Task: estimate the SG4 result for Mg3Ag4Al (I4/mmm) (on the lattice of Mg3Pd4Al).
Answer: near-Fermi-level density of states (DOS, window half-width ≈ 0.2 eV) 0.211 states/eV per atom

Task: estimate the r2SCAN+rVV10 result for a (1 0 0)-oriented surface of orthorhombic Sc$_5$Co$_2$In$_4$ (Pbam) (thickness t = 11.2 Å).
Answer: near-Fermi-level density of states (DOS, window half-width ≈ 0.2 eV) 0.630 states/eV per atom

Task: estimate the DFT-LDA result for tetragonal ZnMnGe (P4/nmm) (cell parameters taken from MgMnGe).
Answer: near-Fermi-level density of states (DOS, window half-width ≈ 0.2 eV) 0.559 states/eV per atom, spin polarisation near the Fermi level -25.16 % and maximum spin magnetic moment on a single atom 2.082 μB

Q: What does TM give for ZrRuOsAl (F-43m) (on the lattice of ZrRuFeAl)?
A: The near-Fermi-level density of states (DOS, window half-width ≈ 0.2 eV) is 0.780 states/eV per atom and the avg. Fermi velocity v$_F$ is 3.955 10⁵ m/s.

Task: estimate the GGA-PBEsol result for cubic Y$_3$AlN (Pm-3m).
Answer: near-Fermi-level density of states (DOS, window half-width ≈ 0.2 eV) 0.382 states/eV per atom, polycrystalline shear modulus in the Voigt-Reuss-Hill approximation 71.34 GPa, polycrystalline Young's modulus (Hill) 171.2 GPa, second-order elastic constant C$_{11}$ 199.8 GPa, second-order elastic constant C$_{12}$ 42.83 GPa and second-order elastic constant C$_{44}$ 66.94 GPa

Task: estimate the WC result for a (001)-oriented slab of Ag$_4$Cu (around 9 Å thick, {111} surface in the parent cubic setting, substitutional Au on the outermost Ag sites).
Answer: near-Fermi-level density of states (DOS, window half-width ≈ 0.2 eV) 0.287 states/eV per atom

Task: estimate the r2SCAN meta-GGA result for Zr5Ni3 (P4/mmm) (on the lattice of Ti5Ni3).
Answer: near-Fermi-level density of states (DOS, window half-width ≈ 0.2 eV) 0.817 states/eV per atom

Task: estimate the HSE06 hybrid DFT result for tetragonal LaCu$_2$GaGe (I4mm) (cell parameters taken from LaRh$_2$GaGe).
Answer: near-Fermi-level density of states (DOS, window half-width ≈ 0.2 eV) 0.308 states/eV per atom

Q: What does optB86b-vdW give for orthorhombic SrZnInAl$_2$ (Imm2)?
A: The near-Fermi-level density of states (DOS, window half-width ≈ 0.2 eV) is 0.245 states/eV per atom.

Q: What does HSE06 hybrid DFT give for a (1 0 0)-oriented surface of tetragonal YRh$_2$Zn$_2$ (P4/mbm) (thickness t = 7.2 Å)?
A: The near-Fermi-level density of states (DOS, window half-width ≈ 0.2 eV) is 0.372 states/eV per atom.

Q: What does optB86b-vdW give for monoclinic ZnCuAg$_4$ (C2/m)?
A: The near-Fermi-level density of states (DOS, window half-width ≈ 0.2 eV) is 0.271 states/eV per atom.

Task: estimate the HSE06 hybrid DFT result for tetragonal CaHfSb (P4/nmm).
Answer: near-Fermi-level density of states (DOS, window half-width ≈ 0.2 eV) 0.253 states/eV per atom, polycrystalline shear modulus in the Voigt-Reuss-Hill approximation 41.62 GPa, polycrystalline Young's modulus (Hill) 103.3 GPa, second-order elastic constant C$_{11}$ 118.5 GPa, second-order elastic constant C$_{12}$ 63.72 GPa and second-order elastic constant C$_{13}$ 30.22 GPa

Task: estimate the HSE06 hybrid DFT result for a (11-20)-oriented surface of trigonal BaYZn$_2$Ge$_2$ (P-3m1) (thickness t = 8.5 Å).
Answer: near-Fermi-level density of states (DOS, window half-width ≈ 0.2 eV) 0.595 states/eV per atom

Task: estimate the GGA-PBEsol result for a (11-20)-oriented surface of hexagonal LaRhP (P6$_3$/mmc) (thickness t = 6.1 Å).
Answer: near-Fermi-level density of states (DOS, window half-width ≈ 0.2 eV) 1.018 states/eV per atom

Q: What does GGA-PBEsol give for a (11-20)-oriented surface of trigonal RuRh$_3$Co$_2$ (P3m1) (thickness t = 5.3 Å)?
A: The near-Fermi-level density of states (DOS, window half-width ≈ 0.2 eV) is 1.663 states/eV per atom, the spin polarisation near the Fermi level is -9.23 % and the maximum spin magnetic moment on a single atom is 1.921 μB.

Q: What does GGA-PBEsol give for trigonal Ba$_2$Li$_6$In (P-3m1) (remark: doubtful: the k-mesh, or the interpolation on it, may be too coarse)?
A: The near-Fermi-level density of states (DOS, window half-width ≈ 0.2 eV) is 0.617 states/eV per atom.